formula & space group & system & method & remark & result \\
\hline
Tl$_{3}$YAc$_{2}$S$_{6}$ & C2/m & - & r2SCAN+rVV10 & - & computed smallest direct band-gap energy E$_{g}$,dir 2.37 eV; computed E$_{g}$ (with SOC) 2.07 eV \\
orthorhombic LaYO$_{3}$(001) covered by hexagonal CaTa$_{4}$O$_{11}$(10-12) & - & - & r2SCAN+rVV10 & - & work of separation 2.05 J/m^2; minimum interfacial distance 1.85 Å; interfacial dipole 1.33 eV \\
Sr$_{2}$CaNi$_{7}$B$_{2}$ & R-3m & - & r²SCAN & - & Sr 4d partial density of states at the Fermi level per eV per Sr atom 0.20; Ca 3d partial density of states at the Fermi level per eV per Ca atom 0.069; Ni 3d partial density of states at the Fermi level per eV per Ni atom 0.17; B 2p partial density of states at the Fermi level per eV per B atom 0.17 \\
MnNi$_{4}$Zn & P-1 & - & r²SCAN & - & E$_{form}$ -0.12 eV atom⁻¹ \\
Cs$_{4}$Fe$_{2}$S$_{5}$ & P-1 & - & r2SCAN+rVV10 & - & elastic modulus c$_{11}$ 24.7 GPa; elastic modulus c$_{12}$ 18.8 GPa; elastic modulus c$_{13}$ 12.8 GPa; elastic modulus c$_{22}$ 39.9 GPa; elastic modulus c$_{23}$ 17.3 GPa; elastic modulus c$_{33}$ 37.5 GPa \\
MoFe$_{5}$ & F-43m & - & r2SCAN+SOC & - & orbital moment μ$_{L}$ of Mo for spins parallel to the a axis -0.020 Bohr magnetons \\
Ag$_{2}$MgSnSe$_{4}$ & I-42m & (001) facet & r2SCAN+rVV10 & - & surface ionisation energy 5.40 eV \\
Mg$_{5}$CdS$_{6}$ & C2/m & S antisite on the Cd site & r2SCAN with HSE06 band edges & further charges may be stable & trap level E$_{t}$ − E$_{v}$ (+1/+2) 0.68 eV; trap depth E$_{c}$ − E$_{t}$ (+1/+2) 2.38 eV; trap level E$_{t}$ − E$_{v}$ (0/+1) 1.24 eV; trap depth E$_{c}$ − E$_{t}$ (0/+1) 1.82 eV; trap level E$_{t}$ − E$_{v}$ (-2/0) 1.34 eV; trap depth E$_{c}$ − E$_{t}$ (-2/0) 1.73 eV \\
Pd$_{2}$PtSe$_{6}$ & C2/m & - & r2SCAN+rVV10 & - & ε$_{2}$ at 3 eV excluding the intraband (Drude) term 14; ε$_{2}$ at 5 eV excluding the intraband (Drude) term 5.1 \\
CdI2-type germanium diiodide & - & - & HSE06 & - & optical dielectric constant 7.04; index of refraction 2.65; linear birefringence 0.557; normal-incidence reflectivity from ε$_{∞}$ 0.205; optical polarizability 17.0 Å³ per formula unit \\
BePt$_{2}$S$_{3}$ & I-4m2 & - & HSE06 & - & computed band-gap energy 2.11 eV \\
BaCa2Cu & P4/mmm & - & r²SCAN & - & average Bader charge of Ba 0.32 e; average Bader charge of Ca 0.77 e; average Bader charge of Cu -1.85 e \\
Rh$_{0.5}$In$_{1.5}$O$_{3}$ & R-3c & randomly substituted solid solution & HSE06 & - & computed E$_{g}$ (with SOC) 2.08 eV \\
K$_{2}$CeScS$_{4}$ & P2/m & - & r2SCAN+rVV10 & - & net spin moment 0.12 Bohr magnetons per atom \\
Fe$_{8}$Al$_{3}$ & R-3m & - & r²SCAN & - & Fe–Fe nearest-neighbor distance 2.43 Å; distance between the nearest iron and aluminum atoms 2.48 Å \\
VCuSn$_{2}$ & P4/nmm & - & r²SCAN & - & V 3d partial density of states at the Fermi level per eV per V atom 1.05; Cu 3d partial density of states at the Fermi level per eV per Cu atom 0.086; Sn 5s partial density of states at the Fermi level per eV per Sn atom 0.053; Sn 5p partial density of states at the Fermi level per eV per Sn atom 0.25 \\
Ti$_{2}$MnRu$_{3}$ & P4/mmm & - & PBEsol & - & mean atomic volume 13.7 A^3/atom \\
PtPd$_{6}$Au & P4/mmm & - & PET-OMat-S (machine-learned potential) & - & G$_{H}$ 35.94 GPa; Hill-averaged Young's modulus 100.7 GPa; elastic stiffness constant C$_{11}$ 188.7 GPa; elastic stiffness constant C$_{12}$ 160.8 GPa; elastic stiffness constant C$_{13}$ 156.9 GPa; elastic stiffness constant C$_{33}$ 191.4 GPa \\
CsAg$_{2}$AlF$_{6}$ & R-3 & - & r²SCAN & - & effective mass of electrons in the (001) plane 0.53 m_e; electron effective mass along [001] 0.55 m_e \\
ZrTaTe4 & P-3m1 & - & r2SCAN+rVV10 & - & real part of the dielectric function at 633 nm 1.3; imaginary part of the dielectric constant at a wavelength of 633 nm 6.8 \\
Nb2PdSi2 & Immm & - & WC & - & computed band-gap energy 0.00 eV \\
P42/mnm MoO2(100) on Pnma InSbS3(001) & - & - & r2SCAN+rVV10 & - & minimum interfacial distance 2.79 Å; interfacial dipole 0.46 eV \\
cubic cesium perchlorate & - & - & r²SCAN & - & electron band mass 0.58 m_e \\
La$_{3}$ScO$_{6}$ & R-3 & - & r²SCAN & - & average Bader volume of La 19.7 Å^3; average Bader volume of Sc 8.7 Å^3; average Bader volume of O 16.2 Å^3 \\
Tl$_{2}$SBr$_{3}$Cl$_{3}$ & Fmm2 & - & HSE06 & - & ⟨d$_{NN}$⟩ for Br 2.477 Å \\
ErBiTe$_{3}$ & R3m & - & r2SCAN+rVV10 & - & interlayer sliding barrier 3.10 meV/Å²; interlayer sliding barrier (at the harder gap if there are two) 3.10 meV/Å² \\
MgPdW2O8 & P42/mmc & start: HSE06 & GW (G0W0@HSE06) & - & computed band-gap energy 5.41 eV \\
RbI3 & Pnma & (010) surface, 13.1 Å film & PBEsol & - & surface energy per unit area 0.07 J/m^2 \\
YRuPtGe$_{2}$ & I-4m2 & - & r²SCAN & metallic, and in good metals electrons carry most of the heat & B/G 1.98; longitudinal wave velocity 5.03 km s⁻¹; speed of sound (transverse waves) 2.77 km s⁻¹; Debye velocity 3.08 km s⁻¹; Debye temperature θ$_{D}$ 352 K; minimum lattice contribution to the thermal conductivity 0.87 W/(m·K) \\
LaSc$_{2}$AlN$_{4}$ & Pmmm & - & HSE06 & - & computed direct band gap 0.729 eV; hole effective mass m$_{h}$* harmonically averaged over directions 0.584 m_e \\
InGaSeTe & P63mc & - & HSE06+D3 & - & computed band-gap energy 1.33 eV \\
Zr4Sb2AsP & P-3m1 & (11-20) surface, 7.7 Å film & PBEsol & - & surface energy per unit area 1.64 J/m^2 \\